## Cu(IO3)2·2H2O (P21/c, No. 14)
r2SCAN+rVV10 shifted to the HSE06 gap results
lowest photon energy with direct absorption coefficient α_dir ≥ 1 μm⁻¹: 4.13 eV
computed optical absorption onset relative to E_g: 0.09 eV
lowest photon energy with direct absorption coefficient α_dir ≥ 10 μm⁻¹: 5.90 eV
α at 589 nm (direct transitions only): 0.00 per μm
ideal solar cell efficiency for a 0.5 μm thick absorber with direct absorption only: 0.0 %

## YSc3Au4 (R-3m)
r²SCAN results
density of states at the Fermi level: 0.56 per eV per atom

## β-K3AlF6
r²SCAN results
atomic volume: 15 Å³ per atom

## Sr2Ag3Al (Cm, No. 8)
r²SCAN results
single-crystal elastic constant C46: 6.6 GPa

## BaAlSi (P63/mmc, No. 194)
r²SCAN results
Ba 5p PDOS per atom integrated over occupied states: 6.0
centroid of the occupied Ba 5p PDOS (E_F = 0): -13.76 eV
Al 3p PDOS per atom integrated over occupied states: 2.5
centroid of the occupied Al 3p PDOS (E_F = 0): -3.01 eV
Si 3p PDOS per atom integrated over occupied states: 3.5
centroid of the occupied Si 3p PDOS (E_F = 0): -2.66 eV

## BaSiP2O8 (C2/m, No. 12), Mo_Si, substituted fraction x = 1/4
optB88-vdW+U results
M_tot per cell: 2 μ_B
highest spin magnetic moment among all atomic sites: 1.778 μ_B

## RbFeTe2 (C2/c, No. 15)
r2SCAN+rVV10 results
Te 5p PDOS per atom integrated over occupied states: 4.8
DOS-weighted average of E − E_VBM over occupied Te 5p states: -2.16 eV

## Ni(001)/rock salt-type NbN(110) interface
r2SCAN+rVV10 results
W_sep: 3.60 J m⁻²
work of adhesion (capped at twice the metal surface energy): 3.60 J m⁻²
wetting angle: 76.5 degrees
interface spacing: 1.96 angstrom

## film of Pt2Si(101) on Pt6Si5(001)
r2SCAN+rVV10 results
W_sep: 2.72 J m⁻²
shortest nearest-neighbour distance across the interface: 2.47 angstrom
ΔΦ (Pt2Si relative to Pt6Si5): -0.09 eV

## Bi2MnSe4 (C2/m, No. 12)
r2SCAN+rVV10 results
single-crystal elastic constant C11: 75.1 GPa
single-crystal elastic constant C12: 27.1 GPa
single-crystal elastic constant C13: 32.6 GPa
single-crystal elastic constant C22: 95.1 GPa
single-crystal elastic constant C23: 41.7 GPa
single-crystal elastic constant C33: 69.9 GPa

## HfZr2As3 (Immm, No. 71)
r²SCAN results
minimum Hf–As interatomic distance: 2.69 angstrom
minimum Zr–As interatomic distance: 2.72 angstrom

## gamma-MoC (P-6m2, No. 187), ε_[1-100] = -2%, uniaxial
HSE results
computed bandgap: 0.0 eV
measured: unstrained MoC (phase not stated): band gap 0 eV (a metal, no gap)